DFT results

Task: estimate the r2SCAN result for weberite-type Y3TaO7 [#20].
Answer: D_calc 6.35 g/cm³, formation energy ΔEcp relative to the most competing phases -12 meV/atom and cohesive energy of the solid 7.37 eV per atom

Task: estimate the r²SCAN+rVV10 result for glassy Nb–Bi–O (19.9 at.% Nb, 12.2 at.% Bi and 67.9 at.% O) (remark: a learned potential made the glass).
Answer: material density 6.07 g/cm³

Task: estimate the r2SCAN result for LiNbFe2P2 [Pmma].
Answer: D_calc 5.70 g/cm³, cohesive energy of the solid 4.66 eV per atom and electronic DOS g(EF) 0.408 per eV per atom

Q: What does r²SCAN+rVV10 give for Ca2ZnC6 [#164]?
A: The D_calc is 2.79 g/cm³, the formation energy ΔEcp relative to the most competing phases is 89 meV/atom, the cohesive energy of the solid is 5.92 eV per atom and the electronic DOS g(EF) is 0.32 per eV per atom.

Task: estimate the r2SCAN result for amorphous Fe49Co27B14Al10 (remark: a learned potential made the glass; some cells are partly ordered).
Answer: material density 7.21 g/cm³

Task: estimate the r²SCAN+rVV10 result for glassy Si–Zn–O (24 at.% Si, 14.1 at.% Zn and 62 at.% O) (remark: a learned potential made the glass).
Answer: material density 3.128 g/cm³, Young's modulus of elasticity 65.381 GPa, mean number of nearest neighbours around a cation 4.018, mean bond distance 1.755 Å and energy of formation from the elements -2.562 eV per atom

Task: estimate the r²SCAN+rVV10 result for Rb2TlBaBi4O12 [#123].
Answer: D_calc 8.37 g/cm³, cohesive energy of the solid 3.94 eV per atom and electronic DOS g(EF) 0.121 per eV per atom

Task: estimate the r²SCAN+rVV10 result for amorphous Zr55Ta31Nb7Ti7 oxide (remark: a learned potential made the glass).
Answer: material density 6.17 g/cm³